Simulation summary

Calculations on ordered Rb$_{0.5}$Cs$_{0.5}$YSe$_2$ [P$\bar{6}$m2, hexagonal] with PET-OMAD-S (machine-learned potential) yield a volume of the unit cell (8 atoms) of 242.4 Å³.

Calculations on simple cubic Sn with r2SCAN meta-GGA yield a unit-cell volume (1 atom) of 28.63 Å³ and a volume per atom of 28.63 Å³.

With HSE06 hybrid DFT, we obtain for Ti5Co2 [C2/c] a unit cell volume of 423.1 Å³ and a number of formula units Z of 4.

With HSE06 hybrid DFT, we obtain for Pt$_5$W [P4/mmm, tetragonal] a volume of the conventional unit cell (6 atoms) of 91.10 Å³.

With r²SCAN0, we obtain for AlCsGeO$_4$ [P2$_1$, monoclinic] a cell volume (28 atoms) of 478.0 Å³ and a volume per atom of 17.07 Å³.

With HSE06 hybrid DFT, we obtain for MgThS3 [Cmcm] a unit-cell volume (Z = 4) of 424.2 Å³.

With PET-OMat-S (machine-learned potential), we obtain for CS$_2$Se$_3$Y$_6$ [C2/m, monoclinic] a unit cell volume (Z = 2) of 526.0 Å³.

With r2SCAN meta-GGA, we obtain for AgCa$_6$Si$_2$ [Immm, orthorhombic] a unit cell volume of 1057 Å³, a number of formula units Z of 4 and a volume per atom of 29.36 Å³.

With r²SCAN0, we obtain for h-MnO$_3$Y [P6$_3$cm, hexagonal] a cell volume V of 366.9 Å³ and a number of formula units Z of 6.

With DFT-LDA, we obtain for GaNiTa [P$\bar{6}$m2, hexagonal] a volume of the conventional unit cell (3 atoms) of 40.90 Å³ and a volume per atom of 13.63 Å³.

Calculations on AlGaSbBi [I212121] with r2SCAN meta-GGA yield a cell volume V (Z = 4) of 489.7 Å³ and a volume per atom of 30.61 Å³.

Calculations on ScInTe2 [P-3m1] with PET-MAD-S 1.6 (machine-learned potential) yield a conventional cell volume (4 atoms) of 125.0 Å³ and a volume per atom of 31.25 Å³.

Calculations on CoPtNi6Si8 [Pm] with PET-OMat-S (machine-learned potential) yield a unit cell volume (Z = 1) of 199.9 Å³.

Calculations on Ge$_5$La$_2$Th$_3$ [R$\bar{3}$m, rhombohedral] with r2SCAN meta-GGA yield a unit cell volume (hexagonal axes, Z = 3) of 874.5 Å³ and a volume per atom of 29.15 Å³.

Calculations on Br$_4$CdK$_2$ [C2/m, monoclinic] with r2SCAN meta-GGA yield a cell volume of 446.8 Å³, a number of atoms in the cell of 14 and a volume per atom of 31.91 Å³.

With BEEF-vdW, we obtain for Cr$_2$Ir [Fd$\bar{3}$m, cubic] a cell volume V of 299.5 Å³ and a number of formula units Z of 8.

Calculations on 3R-CuInO$_2$ with DFT-LDA yield a cell volume (hexagonal axes) of 158.2 Å³ and a number of formula units Z of 3.

With r2SCAN meta-GGA, we obtain for Co$_2$GaNb$_2$ [P4/mbm, tetragonal] a volume of the unit cell (Z = 2) of 144.1 Å³.

With r2SCAN meta-GGA, we obtain for As$_7$Ga$_8$P [F$\bar{4}$3m, cubic] a conventional cell volume of 1435 Å³ and a number of formula units Z of 4.

With MACE-MPA-0 (machine-learned potential), we obtain for Si$_2$TaTi [Immm, orthorhombic] a unit cell volume of 120.8 Å³, a number of formula units Z of 2 and a volume per atom of 15.10 Å³.

With r2SCAN meta-GGA, we obtain for Co$_2$CrNPd [P4/mmm, tetragonal] (remark: doubtful) a unit cell volume of 56.65 Å³ and a number of atoms in the cell of 5.

With rev-vdW-DF2, we obtain for W4PtS10 [C2/m] a cell volume of 560.2 Å³ and a number of formula units Z of 2.

With HISS, we obtain for ordered In$_{0.25}$Al$_{0.75}$As$_{0.5}$Sb$_{0.25}$P$_{0.25}$ [Pm, monoclinic] a unit cell volume (8 atoms) of 198.0 Å³.

Calculations on Ba$_2$HfS$_2$Se$_2$ [I4/mmm, tetragonal] with r²SCAN+rVV10 yield a unit cell volume of 398.9 Å³ and a number of formula units Z of 2.